Calculated properties

CaIrB in Cmce by r²SCAN -> bare plasma frequency ωpl 2.93 eV, Fermi velocity vF (rms) 4.42 ×10⁵ m/s, product of resistivity and mean free path 29.4 ×10⁻¹⁶ Ω m², lowest Drude plasma frequency 1.33 eV, largest intraband plasma frequency 3.64 eV, best-axis ρλ 19.7 ×10⁻¹⁶ Ω m²
CsGaSnTe3 in Cmcm by r²SCAN+rVV10 -> bare plasma frequency ωpl 1.13 eV, Fermi velocity vF (rms) 5.78 ×10⁵ m/s, product of resistivity and mean free path 241 ×10⁻¹⁶ Ω m², lowest Drude plasma frequency 0.32 eV, largest intraband plasma frequency 1.81 eV, best-axis ρλ 100 ×10⁻¹⁶ Ω m²
YScPd2Ga2 in P-3m1 by r²SCAN -> bare plasma frequency ωpl 4.68 eV, Fermi velocity vF (rms) 5.50 ×10⁵ m/s, product of resistivity and mean free path 12.9 ×10⁻¹⁶ Ω m², lowest Drude plasma frequency 4.43 eV, largest intraband plasma frequency 5.14 eV, best-axis ρλ 10.0 ×10⁻¹⁶ Ω m²
Nb14RhPd in Cmmm by r²SCAN -> bare plasma frequency ωpl 4.91 eV, Fermi velocity vF (rms) 4.25 ×10⁵ m/s, product of resistivity and mean free path 9.59 ×10⁻¹⁶ Ω m², lowest Drude plasma frequency 4.15 eV, largest intraband plasma frequency 5.60 eV, best-axis ρλ 7.52 ×10⁻¹⁶ Ω m²